DFT results

[DFT-r2SCAN] RbKPbF6 (space group P-31c): electron mass (in the ab plane) = 1.3 m_e, electron mass (along c) = 1.4 m_e
[r2SCAN+rVV10] CsBiSeS (space group R3m): electron mass (in the ab plane) = 0.17 m_e, electron mass (along c) = 1.0 m_e
[r2SCAN+U] NaCuNi2F8 (space group Cmmm): electron mass (along b) = 0.81 m_e, electron mass (along a) = 4.8 m_e
[r2SCAN+rVV10] Na3Ce3ThS8 (space group R-3m): electron mass (in the ab plane) = 11 m_e, electron mass (along c) = 19 m_e